Simulation summary

1. Cd5ZnTe6 (P3m1): PET-OMAD-S (machine-learned potential) volume of the conventional unit cell 398.4 Å³, number of atoms in the cell 12
2. erbium oxyselenide (P-3m1): r2SCAN meta-GGA volume of the conventional unit cell 83.15 Å³, number of atoms in the cell 5
3. chalcopyrite magnesium silicon diphosphide: PET-MAD-S 1.6 (machine-learned potential) volume of the conventional unit cell 335.6 Å³, number of formula units Z 4
4. BaSrHgGe (P4/nmm): r2SCAN meta-GGA volume of the conventional unit cell (Z = 2) 254.7 Å³
5. Mg2Hg3S2Te3 (R3m): r2SCAN meta-GGA volume of the conventional unit cell (hexagonal axes) 917.8 Å³, number of formula units Z 3
6. TiNiGe2 (Pmn21): SevenNet-0 (machine-learned potential) (remark: doubtful: it relaxed to a cell whose proportions differ from the given one's by over 8%) volume of the conventional unit cell 118.4 Å³, number of formula units Z 2
7. Ca2CrSiN4 (C2): r2SCAN+rVV10 volume of the conventional unit cell 397.1 Å³, number of formula units Z 4, volume per atom 12.41 Å³
8. ordered In0.25Ga0.5Al0.25Sb (Pm): DFT (PBE) volume of the conventional unit cell 253.3 Å³, number of atoms in the cell 8
9. Ba3Lu4O9 (R32): r2SCAN meta-GGA volume of the conventional unit cell (hexagonal axes) 782.9 Å³, number of formula units Z 3
10. KNbO3 (P4mm): rSCAN volume of the conventional unit cell 64.61 Å³, number of formula units Z 1
11. CaMg2H6 (P4/mmm): AM05+SOC volume of the conventional unit cell (9 atoms) 105.8 Å³, volume per atom 11.76 Å³
12. LaYCu2Ge2 (P-3m1): r2SCAN meta-GGA volume of the conventional unit cell (6 atoms) 123.0 Å³
13. Ga7P2Bi4Sb (R3m): r2SCAN meta-GGA volume of the conventional unit cell (hexagonal axes) 1176 Å³, number of formula units Z 3
14. MgTi4N5 (Immm): DFT (PBEsol) volume of the conventional unit cell 187.2 Å³, number of formula units Z 2
15. Ag16Cd7TcSi8Te8Se24 (Cm): r2SCAN meta-GGA volume of the conventional unit cell (128 atoms) 3456 Å³
16. Cu2ZnZrS4 (Pmn21): HSE06 hybrid DFT volume of the conventional unit cell 325.4 Å³, number of atoms in the cell 16, volume per atom 20.34 Å³